First-principles data

1. HfCdGa2 (P4/mmm): optB88-vdW E_form -0.2 eV per atom
2. CaZr(PO4)2 (C2/m): r2SCAN meta-GGA E_form -3.0 eV per atom
3. Y2Ni3GaGe4 (P-4m2): r2SCAN meta-GGA E_form -0.7 eV per atom
4. sodium hexafluorotitanate (Na2TiF6) (P-31m): r2SCAN meta-GGA E_form -3.5 eV per atom
5. Ti5P2Te4 (R-3m): r2SCAN+rVV10 E_form -1.0 eV per atom
6. Ag2InGa (R3m): r2SCAN meta-GGA E_form 0.0 eV per atom
7. Ba2TiZrO6 (Amm2): DFT-LDA (remark: doubtful: it includes the strain energy of another functional's geometry) E_form -3.6 eV per atom
8. Ta3C2 (P-3m1): r2SCAN meta-GGA E_form -0.6 eV per atom
9. PdCuGa2 (P4/mmm): GGA-PBEsol E_form -0.3 eV per atom
10. AuSnTe3 (R3m): r2SCAN+rVV10 E_form -0.1 eV per atom
11. potassium orthovanadate (K3VO4) (Pnma), nonmagnetic calculation: r2SCAN+U E_form -2.3 eV per atom
12. Zr0.75Y0.25B12 (Fm-3m), random mixed crystal: r2SCAN meta-GGA E_form -0.2 eV per atom
13. Ba3OTe2 (P-3m1): HSE06 hybrid DFT E_form -2.0 eV per atom
14. CaZn7O8 (P3m1): r2SCAN meta-GGA E_form -1.8 eV per atom
15. BaSrNi2Si2 (Imma): HSE06 hybrid DFT E_form -0.5 eV per atom
16. NiCu3 (Cmmm): r2SCAN meta-GGA E_form 0.1 eV per atom
17. TaNb3Pt (Cm): r2SCAN+SOC (remark: doubtful: it includes the strain energy of another functional's geometry) E_form -0.3 eV per atom
18. RhSnSb (P21/c): r2SCAN meta-GGA E_form -0.4 eV per atom
19. WCr7 (R-3m): r2SCAN meta-GGA E_form 0.1 eV per atom
20. LaPuCl6 (P-6): r2SCAN+U E_form -2.6 eV per atom
21. CaZnSiTe4 (I-4): r2SCAN meta-GGA E_form -0.7 eV per atom
22. CuHg2GaTeS3 (P1): GGA-PBEsol E_form -0.3 eV per atom
23. TiSn2Pt2S10 (P3m1): rev-vdW-DF2 E_form -0.7 eV per atom
24. AgBSe2 (Cc): r2SCAN meta-GGA E_form -0.1 eV per atom